DFT results

1. PdMn in P4/mmm: DFT (r2SCAN) unit cell volume (Z = 1) 29.81 Å³
2. Pb2AuO2I in R-3m: DFT (LDA) unit cell volume (hexagonal axes, Z = 3) 427.3 Å³, volume per atom 23.74 Å³
3. KNaYScS4 in P2/m: DFT (r2SCAN) unit cell volume (8 atoms) 186.6 Å³
4. Ti2WMoCo8 in P3m1: DFT (r2SCAN) (remark: doubtful) unit cell volume 148.0 Å³, number of atoms in the cell 12, volume per atom 12.33 Å³
5. BVO4 in I-4: PET-OMat-S (machine-learned potential) unit cell volume (Z = 2) 181.3 Å³
6. Hg3Zn2Te5 in I-4m2: DFT (PBEsol) unit cell volume (20 atoms) 634.9 Å³, volume per atom 31.75 Å³
7. ThCr2Si2-type LaCo2Si2: DFT (r2SCAN) unit cell volume (10 atoms) 162.3 Å³, volume per atom 16.23 Å³
8. Hg2AsI in R3m: DFT (LDA) unit cell volume (hexagonal axes) 384.1 Å³, number of formula units Z 3